Bi2Al5AsSe3 [Pmm2] / DFT-HSE06 / volume of the unit cell (11 atoms) 310.5 Å³
VRe2S4Te2 [P3m1] / r2SCAN+D3(BJ) / unit cell volume 189.6 Å³ / number of atoms in the cell 9
Cu4Y3Si2 [C2/m] / DFT-PBEsol / unit cell volume (Z = 2) 322.3 Å³
Ni3Co [P63/mmc] / DFT-r2SCAN / volume of the conventional unit cell 84.74 Å³ / number of atoms in the cell 8
Al3In2Cu5O10 [C2/m] / DFT-HSE06 / volume of the conventional unit cell 455.2 Å³ / number of atoms in the cell 40
IrNaF6 [R-3m] / SevenNet-0 (machine-learned potential) / unit cell volume (hexagonal axes) 346.3 Å³ / number of formula units Z 3 / volume per atom 14.43 Å³
MnMo2W2 [P4/nmm] / DFT-r2SCAN / conventional cell volume 1248 Å³ / number of formula units Z 16 / volume per atom 15.60 Å³
CoKCs2H6 [Fm-3m] / DFT (LDA) / unit cell volume 591.7 Å³ / number of formula units Z 4
Pu2US4 [Pbam] / DFT-r2SCAN / conventional cell volume 344.1 Å³ / number of formula units Z 2
In (indium) [R-3m] / SevenNet-0 (machine-learned potential) / volume of the unit cell (hexagonal axes, 3 atoms) 82.96 Å³
Fe5Co4Ni [R-3m] / DFT-PBEsol / conventional cell volume (hexagonal axes, Z = 3) 328.6 Å³
BaCaF4 [Cmc21] / r2SCAN+rVV10 / cell volume (24 atoms) 413.3 Å³
AuNiO2 [R-3m] / DFT-HSE06 / unit cell volume (hexagonal axes) 138.5 Å³ / number of formula units Z 3
AlCu2BS4 [C2] / DFT-r2SCAN / volume of the conventional unit cell (16 atoms) 258.2 Å³
HfO2 (hafnia) [C2/m] / DFT-r2SCAN / unit cell volume 343.6 Å³ / number of formula units Z 8
BaPa2O6 [R32] / DFT-r2SCAN / conventional cell volume (hexagonal axes, 27 atoms) 487.4 Å³
Y4Rh4Si7 [Cmcm] / DFT-r2SCAN / unit cell volume (Z = 4) 1062 Å³
AcP (actinium phosphide) [P63/mmc] / DFT-HSE06 / cell volume V 126.5 Å³ / number of atoms in the cell 4
Cd2AgCe [P42/mmc] / SevenNet-0 (machine-learned potential) / volume of the unit cell 387.2 Å³ / number of formula units Z 4 / volume per atom 24.20 Å³
CdHgSe2 [P3m1] / DFT-PBEsol / unit-cell volume (4 atoms) 114.0 Å³ / volume per atom 28.51 Å³
Nb2TaIn2S6 [R32] / r2SCAN+rVV10 / cell volume V (hexagonal axes, Z = 3) 711.8 Å³ / volume per atom 21.57 Å³
MoHoO4Cl [C2/m] / DFT-r2SCAN / volume of the unit cell (28 atoms) 475.7 Å³ / volume per atom 16.99 Å³
Ga2SrP2 [P63/mmc] / PET-OMat-S (machine-learned potential) / volume of the conventional unit cell (Z = 2) 228.9 Å³
VLaS4 [I41/a] / PET-OMAD-S (machine-learned potential) / volume of the unit cell 550.2 Å³ / number of atoms in the cell 24
Au6SeS3 [P2] / r2SCAN+D4 / unit cell volume 471.8 Å³ / number of formula units Z 2
TbCuZn2 [Cmcm] / DFT-r2SCAN / cell volume (16 atoms) 275.7 Å³
AgCoO4 [Amm2] / rev-vdW-DF2 / conventional cell volume 123.9 Å³ / number of atoms in the cell 12
FrRb3O [Pm-3m] / DFT-r2SCAN / conventional cell volume 232.3 Å³ / number of atoms in the cell 5
Sc2CoAl3 [P63/mmc] / DFT-r2SCAN / cell volume 198.0 Å³ / number of formula units Z 2 / volume per atom 16.50 Å³
GaCu2AgTe4 [Amm2] / HISS / volume of the unit cell 438.6 Å³ / number of atoms in the cell 16 / volume per atom 27.41 Å³
perovskite TmLaO3 / DFT-r2SCAN / cell volume V (20 atoms) 294.4 Å³
Mg3Y3N5 [R3m] / DFT-r2SCAN / volume of the unit cell (hexagonal axes) 452.8 Å³ / number of atoms in the cell 33 / volume per atom 13.72 Å³